When a (110) film of RuNi2Cu2Al5 (about 8 Å thick (on the ordered crystal's own axes), with Ti for the outermost Al) is calculated with DFT (PBEsol), the density of states within about 0.2 eV of the Fermi level is 0.667 states/eV per atom.

When Ca2AgSn2 [#12] is calculated with DFT (r2SCAN), the elastic constant (C11) is 82.8 GPa, the elastic constant (C12) is 28.3 GPa, the elastic constant (C13) is 30.7 GPa, the elastic constant (C22) is 96.2 GPa, the elastic constant (C23) is 32.7 GPa and the elastic constant (C33) is 81.0 GPa.